Laboratory data

| compound | bulk modulus [GPa], measured |
|---|---|
| Ru | 327.1 |
| NaCl (adiabatic, 750 K) | 19.8 |
| C (Fd-3m, diamond) | 447 |